1. La₂MgIrO₆ (space group P2₁/c), (111) surface plane: band alignment (HSE06, as a correction to r²SCAN) (remark: about 1.7 eV less on a face of like energy) HSE06 hole injection barrier from GaAs 0.28 eV